First-principles data

As2TeSe2 in #166; r2SCAN+rVV10; mean electron effective mass 0.10 m_e
rocksalt TiC; optB88-vdW; formation energy -0.94 eV/atom; vs expt.: formation enthalpy -184.1 kJ/mol (298.15 K, oxygen bomb calorimetry)
intermetallic TiMo6Mn in #166, double counting: fixed, kelvin: 600; PBEsol+DMFT at 600 K with a fixed double counting; magnetic ions' share of the states at the poorer edge of the gap by DMFT, taken as 0 if there is no gap or a wide band sets it 0.00 %
zinc indium aluminum oxide ZnInAlO4 in #63, Zn(In); r2SCAN with HSE06 band edges (remark: further charges may be stable); unpaired electrons (charge 0) 1; unpaired electrons (charge -1) 0.00
Zn2GaPN4 in #82; r2SCAN shifted to the HSE06 gap; refractive index at 589 nm (across c) 2.22; refractive index at 589 nm (along c) 2.21
intermetallic SrAu2Ga5 in #12; r²SCAN; field gradient Vzz (Sr) 4.20 ×10²¹ V/m²; field gradient's asymmetry (Sr) 0.58; quadrupole coupling size (Sr) 31.0 MHz; highest NQR line (Sr) 5.02 MHz
AgPS in #62; r²SCAN; electronic permittivity 9.09; ionic permittivity 2.01; refractive index 3.02; birefringence 0.153; reflectance below the gap 0.252; electronic polarisability 10.9 Å³ per formula unit
Fr2U3S8 in C2/m; r2SCAN+rVV10; electron mass (along b) 0.78 m_e
intermetallic Hf2FeCo in #123; r²SCAN; field gradient Vzz (Hf) 2.75 ×10²¹ V/m²; field gradient's asymmetry (Hf) 0.77; quadrupole coupling size (Hf) 224 MHz; highest NQR line (Hf) 45.1 MHz; field gradient Vzz (Fe) -0.76 ×10²¹ V/m²; field gradient's asymmetry (Fe) 0.00
Sr3Ga3Ge2SbO14 in #150; r²SCAN; calculated band gap 3.92 eV
Y3NS2 in P-3m1; r²SCAN; quadrupole coupling size (S) 2.58 MHz; highest NQR line (S) 1.29 MHz
amorphous Sb30Ge7Se56S7; r2SCAN with HSE06's shift (remark: a learned potential made the glass); refractive index at 1550 nm 3.075
mercury zinc telluride HgZnTe2 in #8; HSE; calculated band gap 0.97 eV
Al2Te2S in C2221; r2SCAN+rVV10; volume 28.6 Å³/atom
Mg2Hf2AsP3 in #6, P = 6 GPa; GGA-PBEsol; lowest optical phonon at the zone centre (negative if imaginary) 56.42 cm⁻¹
Rh(111) on InSe(0001) [P-6m2]; r2SCAN+rVV10; shortest distance across 2.42 Å; interface dipole 0.58 eV
intermetallic Sr3Zn in #62; r²SCAN; calculated band gap 0.00 eV
intermetallic V3Au2 in #139; SevenNet-l3i5 (machine-learned potential) (remark: doubtful: it relaxed to a cell whose proportions differ from the given one's by over 8%); formation energy -0.09 eV/atom
intermetallic La5Zn3 in #140; r²SCAN; electrons per atom (filled shells, La 5d) 2.6; band centre from the Fermi level (filled shells, La 5d) -1.16 eV; electrons per atom (filled shells, La 4f) 0.1; band centre from the Fermi level (filled shells, La 4f) -0.70 eV; electrons per atom (filled shells, Zn 3d) 9.9; band centre from the Fermi level (filled shells, Zn 3d) -6.98 eV
barium thulium oxide BaTm2O4 in #62, calculated at 300 K; r²SCAN; lattice thermal conductivity within one 100 nm grain (a) 3.2 W/(m K); lattice thermal conductivity within one 100 nm grain (b) 7.8 W/(m K); lattice thermal conductivity within one 100 nm grain (c) 2.8 W/(m K)
Sc3SeS3 in #214; r²SCAN; states at the Fermi level per eV per atom of its element (Sc 3d) 0.76; states at the Fermi level per eV per atom of its element (Se 4p) 0.044; states at the Fermi level per eV per atom of its element (S 3p) 0.067
SiAs in #107; DFT-LDA; density of states within about 0.2 eV of the Fermi level 0.200 states/eV per atom; mean Fermi velocity 15.30 10⁵ m/s; Drude plasma energy (mean over directions) 8.137 eV; Drude plasma energy (in the basal plane) 9.667 eV; Drude plasma energy (along c) 3.427 eV; resistivity times mean free path, ρλ (mean over directions) 11.04 10⁻¹⁶ Ω m²
Ag3PtCl2F6 in C2/m; HSE; sizes of the largest moments within atomic spheres (Ag) 0.26 μB; sizes of the largest moments within atomic spheres (Cl) 0.12 μB
Mg2OS in #59; HSE; calculated band gap 4.36 eV
La5As4Bi in R-3m, (11-20) surface, 6.5 Å film; HSE; calculated band gap 0.00 eV
barium strontium bismuth oxide Ba3SrBiO6 in #148; r2SCAN + SOC; valence spin splitting 0.00 meV; valence spin splitting coefficient α 0.00 eV Å; conduction spin splitting 0.00 meV; conduction spin splitting coefficient α 0.00 eV Å
La2O2(SO4) in #15; r2SCANh; formation energy -2.99 eV/atom
SrHfSi3O9 in P-6c2, electrons; r2SCAN + SOC; Seebeck coefficient at 900 K (doping 1e+18 per cm³) -553 μV/K; Seebeck coefficient at 900 K (doping 1e+19 per cm³) -356 μV/K; Seebeck coefficient at 900 K (doping 1e+20 per cm³) -173 μV/K; Seebeck coefficient at 900 K (doping 1e+21 per cm³) -48 μV/K
MoPt2-type WPt2, P = 8 GPa; GGA-PBEsol; lowest optical phonon at the zone centre (negative if imaginary) 117.8 cm⁻¹
SbTe3 in #12; r2SCAN+rVV10; nearest neighbours (Sb–Te) 3.10 Å; nearest neighbours (Te–Te) 3.19 Å
Y3Si5/GaP(110) Schottky contact; r2SCAN with HSE06 band edges (remark: this method failed a lab check: a barrier's change between two contacts on one III–V crystal; this method failed a lab check: a barrier's change between two nitrides or other such compounds on Si or Ge); electron barrier 1.20 eV; hole barrier 1.04 eV
Tl2BeSiTe4 in I-42m; r2SCAN shifted to the HSE06 gap + SOC; calculated onset above band gap 0.46 eV; onset of direct absorption at 10 per μm 1.79 eV; direct absorption at 589 nm 15 per μm; efficiency of an ideal solar cell 0.5 μm thick by direct absorption 11.8 %